First-principles data

## GeO$_2$ (Cc, #9)
r²SCAN results
mean distance from the Ge site to its 4 nearest neighbours: 1.745 Å